First-principles data

compound; symmetry; case; functional; result
PdAg5; Cmmm; point defect Ni_Pd, 1 in every 6 substituted; r2SCAN+rVV10; electronic density of states near the Fermi level (within about 0.4 eV) 0.298 states/eV per atom
FeNi4Rh; Amm2; -; r2SCAN meta-GGA; "rigidity modulus 86.1 GPa; Young's modulus 229 GPa; Poisson coefficient 0.33; density 9.56 g cm⁻³; hydrostatic bulk modulus 220 GPa; universal elastic anisotropy (A_U) 0.24"